Q: What does HSE06 give for triclinic Rb3SbH2 in P-1?
A: The calculated smallest valence-to-conduction band separation at the same k-point is 2.18 eV, the calculated band gap in the presence of spin-orbit coupling is 2.03 eV and the calculated min. direct gap (incl. SOC) is 2.17 eV.

Task: estimate the r2SCAN+rVV10 result for monoclinic C13H13NO3 in P2_1.
Answer: calculated smallest valence-to-conduction band separation at the same k-point 3.29 eV

Task: estimate the HSE06 result for monoclinic K3TlSc2O6 in C2/m.
Answer: calculated smallest valence-to-conduction band separation at the same k-point 3.82 eV, calculated band gap in the presence of spin-orbit coupling 3.73 eV and calculated min. direct gap (incl. SOC) 3.81 eV

Q: What does r2SCAN+rVV10 give for monoclinic In2SiSeS2 in C2/m?
A: The calculated smallest valence-to-conduction band separation at the same k-point is 1.11 eV.

Q: What does HSE06 give for TlInGeF6 in P3m1?
A: The calculated smallest valence-to-conduction band separation at the same k-point is 4.76 eV, the calculated band gap in the presence of spin-orbit coupling is 4.39 eV and the calculated min. direct gap (incl. SOC) is 4.49 eV.

Q: What does HSE06 give for orthorhombic CaAl2O4 in Cmcm?
A: The calculated smallest valence-to-conduction band separation at the same k-point is 6.27 eV.

Task: estimate the HSE06 result for hexagonal FeMoN2 in P6_3/mmc.
Answer: calculated smallest valence-to-conduction band separation at the same k-point 1.53 eV

Q: What does HSE06 give for marcasite-type OsAs2 (structure relaxed at the r²SCAN level)?
A: The calculated smallest valence-to-conduction band separation at the same k-point is 1.60 eV.

Q: What does r2SCAN+rVV10 give for monoclinic C7H12CuN5S3 in P2_1/m?
A: The calculated smallest valence-to-conduction band separation at the same k-point is 3.34 eV.

Q: What does HSE06 give for rhombohedral La2ScAlO6 in R-3?
A: The calculated smallest valence-to-conduction band separation at the same k-point is 6.06 eV and the calculated band gap in the presence of spin-orbit coupling is 6.02 eV.

Q: What does HSE06 give for cubic MnTeS in F-43m?
A: The calculated smallest valence-to-conduction band separation at the same k-point is 0.71 eV.

Task: estimate the HSE06 result for orthorhombic NaCdAs in Pnma.
Answer: calculated smallest valence-to-conduction band separation at the same k-point 0.23 eV, calculated band gap in the presence of spin-orbit coupling 0.13 eV and calculated min. direct gap (incl. SOC) 0.13 eV

Q: What does HSE06 give for CaCuAsO4 in Imma?
A: The calculated smallest valence-to-conduction band separation at the same k-point is 2.99 eV and the calculated band gap in the presence of spin-orbit coupling is 2.99 eV.

Q: What does HSE06 give for monoclinic Ba6Te2Se3S in C2/m?
A: The calculated smallest valence-to-conduction band separation at the same k-point is 2.53 eV, the calculated band gap in the presence of spin-orbit coupling is 2.25 eV and the calculated min. direct gap (incl. SOC) is 2.34 eV.

Task: estimate the HSE06 result for trigonal HgGaSBr in P3m1.
Answer: calculated smallest valence-to-conduction band separation at the same k-point 2.25 eV, calculated band gap in the presence of spin-orbit coupling 1.31 eV and calculated min. direct gap (incl. SOC) 2.22 eV

Q: What does HSE06 give for pyrochlore Ca2Sb2O7?
A: The calculated smallest valence-to-conduction band separation at the same k-point is 1.44 eV, the calculated band gap in the presence of spin-orbit coupling is 1.44 eV and the calculated min. direct gap (incl. SOC) is 1.44 eV.
As measured, Ca2Sb2O7 (Imma) has a band gap of 4.02 eV.